r²SCAN+D3 gives hcp Sc [P63/mmc] a spin moment of Sc of 0.45 μB.